DFT results

Compound & Symmetry & Case & experiment & Theory & Remark & Result \\
\hline
monoclinic SrSi(AsO4)2 & C2/m, monoclinic & holes in the valence band & - & HSE06 + SOC & - & Seebeck coefficient (1e+18 cm⁻³ doping, 300 K) 675 uV/K; Seebeck coefficient (1e+19 cm⁻³ doping, 300 K) 476 uV/K; Seebeck coefficient (1e+20 cm⁻³ doping, 300 K) 280 uV/K; Seebeck coefficient (1e+21 cm⁻³ doping, 300 K) 102 uV/K \\
BeCd5Se2Te4 & P3m1 & - & - & GGA-PBEsol & - & C33 87.36 GPa; C44 13.21 GPa; ν (Hill average) 0.348; longitudinal sound velocity vl (polycrystalline) 3.416 km s⁻¹; transverse wave speed cT in a polycrystalline solid 1.647 km s⁻¹; ΘD (elastic) 177.3 K \\
rhombohedral Ca2OS & R-3m, rhombohedral & - & - & GGA-PBEsol & - & lowest Γ-point phonon frequency excluding acoustic modes (imaginary reported as negative) 163.8 1/cm; average electronic part of the relative permittivity 4.831; κl,avg (300 K) 5.163 W/m-K; 300 K lattice thermal conductivity (LTC) transverse to the c axis 4.419 W/m-K; lattice contribution to the c-axis thermal conductivity at 300 K 6.652 W/m-K; Tr(κL)/3 at 300 K with zero isotopic mass variance 5.234 W/m-K \\
rhombohedral In2Ga2NAs3 & R3m, rhombohedral & - & - & GGA-PBEsol & - & lowest Γ-point phonon frequency excluding acoustic modes (imaginary reported as negative) 35.98 1/cm \\
rock-salt MgS & Fm-3m & Mg and S on each other's sites, charge: 0 & - & r²SCAN & ends as another defect, in which an exchanged atom lies far from the site that it was given & formation energy of a close antisite pair 10.52 eV \\
monoclinic Ra2Mg2SbPH2 & Pm, monoclinic & - & - & SCAN0 & - & calculated energy gap 3.10 eV \\
orthorhombic Hf3Ru6In2Ga & Immm, orthorhombic & - & - & MACE-MPA-0 (machine-learned potential) & - & mean atomic volume 16.4 Å^3/atom \\
triclinic BeAl2Te2Se2 & P1, triclinic & - & - & r²SCAN+rVV10 & - & calculated energy gap 2.26 eV \\
hexagonal Ca2YGa6 & P6/mmm, hexagonal & - & - & r²SCAN & - & reflectance trough wavelength 460 nm; reflectance at the dip 36 % \\
tetragonal Pd5InTe & P4/mmm, tetragonal & - & - & phonons alone in r²SCAN, at 300 K & - & electronic mean free path ℓ at T = 300 K calculated with r²SCAN 8.7 nm \\
Hf4Fe4Cu2Rh2AlIn3 & Fmm2 & -0.5% biaxial strain in the (001) plane & - & r²SCAN & doubtful & mean atomic volume 15.7 Å^3/atom \\
orthorhombic ZrNi6Ga6 & Immm, orthorhombic & - & - & r²SCAN & - & ωp 3.25 eV; rms Fermi velocity ⟨v_F²⟩^(1/2) 3.06 ×10⁵ m/s; λ × ρ0 16.7 ×10⁻¹⁶ Ω m²; smallest intraband plasma frequency 2.46 eV; largest principal value of ωp 4.42 eV; resistivity scaling figure of merit ρλ for the best axis 10.3 ×10⁻¹⁶ Ω m² \\
glassy Ta21.7Nb6.9O71.4 & - & - & - & r²SCAN+rVV10 & a learned potential made the glass & ⟨Z*⟩ of Nb 6.33 e; ⟨Z*⟩ of O -2.57 e; ⟨Z*⟩ of Ta 6.43 e \\
monoclinic SrTaO2N & Cc, monoclinic & - & - & r²SCAN & - & electron effective mass 0.58 m₀ \\
tetragonal Ag2CuAlTe4 & I-4, tetragonal & - & - & r²SCAN+rVV10 & - & real part of the dielectric constant at a wavelength of 633 nm 0.67; imaginary part of the dielectric function at 633 nm 1.0 \\
monoclinic Hf3Au2Al4 & C2/m, monoclinic & - & - & r²SCAN & - & G 74.2 GPa; Young's modulus E 189 GPa; Poisson's coefficient ν 0.27; ρ 10.8 g cm⁻³; bulk modulus −V(∂P/∂V) 136 GPa; elastic anisotropy index Aᵁ 0.29 \\
monoclinic Ba2GeTe2Se2 & P21/m, monoclinic & - & - & HSE06 + SOC & - & conductivity-to-relaxation-time ratio (undoped, most conductive direction, 900 K) 0.0014 ×10¹⁸ per Ω m s; second-largest principal value of intrinsic σ/τ at 900 K 0.0013 ×10¹⁸ per Ω m s; undoped electrical conductivity normalised by relaxation time τ (third principal axis, 900 K) 0.00032 ×10¹⁸ per Ω m s \\
rhombohedral Li2WO4 & R-3, rhombohedral & - & optical gap 3.5 eV (indirect allowed Tauc fit, UV-Vis Kubelka-Munk Tauc plot) & HSE & - & calculated energy gap 6.89 eV \\
tetragonal Ta5VSb2 & P-4m2, tetragonal & - & - & r²SCAN & - & E_form -0.16 eV atom⁻¹ \\
orthorhombic Ag2HgGeTe2S2 & Fmm2, orthorhombic & electron transport & - & r²SCAN + SOC & The undoped crystal's own electrons and holes change the coefficient by 10 μV/K or more up to 10¹⁸ per cm³ at 300 K, up to 10¹⁹ at 600 K and up to 10²⁰ at 900 K, and the second set's often at heavier doping and lower temperature too. Those values hang on the overlap, and on giving electrons and holes the same relaxation time. r2SCAN can close a real gap. HSE06 gives these bands a gap of 0.43 eV & maximum power factor divided by relaxation time at 300 K 3.4 ×10¹⁰ W/(m K² s); maximum power factor divided by relaxation time at 600 K 12 ×10¹⁰ W/(m K² s); maximum power factor divided by relaxation time at 900 K 24 ×10¹⁰ W/(m K² s) \\
orthorhombic YSc2In & Immm, orthorhombic & - & - & r²SCAN & - & E_form -0.30 eV atom⁻¹ \\
BiTiF6 & R-3 & - & - & PBEsol+DMFT & - & largest persistent d-electron local moment in the paramagnet 0.981 μB; largest instantaneous d-electron local moment 1.207 μB \\
Zr5Si & Cmmm & - & - & r²SCAN & - & Vzz(Si) -0.32 ×10²¹ V/m²; (Vxx − Vyy)/Vzz at the Si site 0.45 \\
tetragonal BaIrZn2Ga & P4/mmm, tetragonal & - & - & r²SCAN & - & mean Bader effective charge QB of Ba 1.26 e; mean Bader effective charge QB of Ir -1.48 e; mean Bader effective charge QB of Zn 0.06 e; mean Bader effective charge QB of Ga 0.11 e \\
orthorhombic Ta5B6 & Cmmm, orthorhombic & - & - & r²SCAN-L & - & density of states within about 0.4 eV of the Fermi energy 0.255 states/eV per atom \\
orthorhombic Y2PtP & Amm2, orthorhombic & - & - & SCAN & - & density of states within about 0.2 eV of the Fermi energy 0.372 states/eV per atom; mean carrier speed at the Fermi energy 4.757 10⁵ m/s \\
K2Ni(CO3)2·4H2O & P21/c & - & - & r²SCAN+U+rVV10 and HSE06 & - & strongest IR peak position 2825 1/cm; IIR of the strongest band 3996 km/mol; IR intensity summed over all modes 26224 km/mol; largest ωLO among the polar modes 3446 1/cm \\
rhombohedral Ca2Mn2Zn15 & R-3m, rhombohedral & - & - & r²SCAN & - & dNN(Mn–Mn) 2.54 Å; dNN(Zn–Zn) 2.55 Å; shortest Ca–Zn bond length 3.17 Å \\
rhombohedral Ce3UN6 & R-3, rhombohedral & - & - & r²SCAN & - & n(Ce 5d) per atom summed over filled states 1.7; mean energy of the filled cerium 5d states measured from the valence band edge -2.27 eV; n(Ce 4f) per atom summed over filled states 0.9; mean energy of the filled cerium 4f states measured from the valence band edge -0.88 eV; n(U 6d) per atom summed over filled states 2.0; mean energy of the filled uranium 6d states measured from the valence band edge -2.58 eV \\
rutile SnO2 & P42/mnm & Zn on Sn's site next to Zn on Sn's site & - & r²SCAN & Zn_Sn–Zn_Sn(-4) may not be converged & lowest energy found at a separation of 4.76 Å relative to the nearest-neighbor pair (charge state -4) -0.53 eV \\
orthorhombic LiEuO2 & Pnma, orthorhombic & - & - & r²SCAN & - & electron effective mass 6.30 m₀ \\
SrMgBiI & R-3m & sheet, 2 layers & - & HSE06+D3 & - & cleavage energy Ecl 0.12 J/m^2 \\